Calculations on Mg1 S2 Te1 Zn2 in P3m1, no. 156 with mBEEF yield a mean electron mass of 0.22 electron masses.